Formula; Symmetry; Method; Remark; Energy of mixing from Pt2SSeTe2 and Pt2SOTe2 in the P3m1 structure [meV/atom]
Pt4S2SeOTe4; Cm; HSE12; doubtful: it includes the strain energy of another functional's geometry; 9.701